DFT results

Sr3B6O11F2 (space group P21, no. 4) by r²SCAN → electronic permittivity 2.64, ionic permittivity 5.34, refractive index 1.63, birefringence 0.042, reflectance below the gap 0.057, electronic polarisability 20.5 Å³ per formula unit
Ba3WO6 (space group R-3) by HSE06 → density 6.255 g/cm³, mean distance to the nearest neighbour 2.142 Å, lattice constant a 10.29 Å, lattice constant c 12.03 Å, mean distance from W to its 6 nearest neighbours 1.934 Å
La4B6O15 (space group C2/c) by r²SCAN → hole mass (along b) 3.2 m_e, hole mass (along a) 11 m_e
rhombohedral BiAlO3 by a model fitted to full electron-phonon transport (PBEsol, on bands fitted to HSE06's, with spin-orbit coupling) → best power factor with electrons, as a mean over directions, by a model fitted to full matrix elements 6.7 μW/(cm K²)
Ir4Zn5 (110) (space group I4/mmm, no. 139), 5.6-Å-thick slab by HSEsol → density of states within about 0.2 eV of the Fermi level 0.536 states/eV per atom
Mn2VO5 (space group C2/m) by r2SCAN+U → largest atomic moment 3.98 μB, magnetisation 0.97 T, lead of parallel spins over the best other order 2 meV per magnetic atom
zinc-blende MgSe (space group F-43m, no. 216), under +1.2% shear between [001] and [110] by HSE06 → theoretical smallest direct gap 3.608 eV; vs expt.: unstrained MgSe (zincblende, F-43m): band gap 4.0 eV
Fm-3m Au(100)/Pnma LaYO3(100) Schottky contact by r2SCAN+rVV10 with HSE06 band edges (remark: this method failed a lab check: a barrier's change between two metals on one substrate) → electron barrier 3.62 eV, hole barrier 2.73 eV